Q: What does r²SCAN+rVV10 give for orthorhombic Sr2OBr2 (Ibam)?
A: The net magnetic moment is 0.00 μB per formula unit.